Computed values

* InAl$_4$P$_4$N in R3m: optB86b-vdW (remark: doubtful: it includes the strain energy of another functional's geometry) energy of formation -0.50 eV/atom
* Ca2Pt4AuSn3 in P-4m2: r2SCAN meta-GGA density of states within about 0.4 eV of the Fermi level 0.410 states/eV per atom